Computed values

cobalt phosphide Co3P4 (space group C2/m) by DFT (r2SCAN) -> total magnetic moment 0.00 μB/formula unit
BC3U4 (space group C2/m) by DFT (r2SCAN) -> total magnetic moment 0.00 μB/formula unit
Mn4Fe2Ga3 intermetallic (space group C2/m) by DFT (r2SCAN) -> total magnetic moment 5.98 μB/formula unit
GdBi3O6 (space group R-3m) by r2SCAN+rVV10 -> total magnetic moment 0.00 μB/formula unit
tantalum vanadium nitride TaVN2 (space group P4/mmm) by DFT (LDA) -> total magnetic moment 0.38 μB/formula unit
Fe4Ir3Pd intermetallic (space group Pmmm) by DFT (r2SCAN) -> total magnetic moment 0.00 μB/formula unit
yttrium manganese sulfide Y2Mn2S7 (space group Fd-3m) by DFT (PBEsol) (remark: another spin order may be lower) -> total magnetic moment 6.03 μB/formula unit
Pt5Ag intermetallic (space group P4/mmm) by DFT (r2SCAN) (remark: the magnetic order is undecided) -> total magnetic moment 0.7 μB/formula unit
tantalum pentaiodide (space group P63/mmc) by optB86b-vdW -> total magnetic moment 0.00 μB/formula unit
niobium disilicide (space group Ccce) by DFT (PBEsol) -> total magnetic moment 0.00 μB/formula unit
titanium oxybromide (space group Pmmn) by SCAN (remark: in its own antiferromagnetic order) -> total magnetic moment 0.00 μB/formula unit
Pt50SnBi intermetallic (space group R-3) by DFT (r2SCAN) -> total magnetic moment 0.00 μB/formula unit
Sc4RhZn intermetallic (space group F-43m) by DFT (r2SCAN) -> total magnetic moment 0.00 μB/formula unit
potassium lithium cerium chloride KLi2CeCl6 (space group R3) by r2SCAN+U -> total magnetic moment 1.0 μB/formula unit
praseodymium vanadium oxide Pr2V2O7 (space group Fd-3m) by SCAN (remark: another spin order may be lower) -> total magnetic moment 6.00 μB/formula unit
iron indium gallium boride Fe6InGaB (space group P-6) by hybrid DFT (HSE06) (remark: another spin order may be lower) -> total magnetic moment 16.54 μB/formula unit
trisodium borate (space group Cmcm) by DFT (PBE) -> total magnetic moment 0.00 μB/formula unit
GaSe2Ta4Te6 (space group Imm2) by r2SCAN+rVV10 (remark: the magnetic order is undecided) -> total magnetic moment 1.00 μB/formula unit
InN15Si6Ta6 (space group P-62m) by DFT (r2SCAN) (remark: the magnetic order is undecided) -> total magnetic moment 1.03 μB/formula unit
Ti2CoAl3 intermetallic (space group Pmm2) by DFT (PBEsol) -> total magnetic moment 0.22 μB/formula unit
O11Sb2Ti2V2 (space group C2/m) by PBE+U (remark: another spin order may be lower) -> total magnetic moment 2.01 μB/formula unit
Al2Na4NbO10Ta (space group P21) by DFT (r2SCAN) -> total magnetic moment 0.00 μB/formula unit
CoFeAl intermetallic (space group I4mm) by DFT (LDA) (remark: another spin order may be lower) -> total magnetic moment 2.99 μB/formula unit
B2 CoFe by DFT (PBEsol) -> total magnetic moment 4.53 μB/formula unit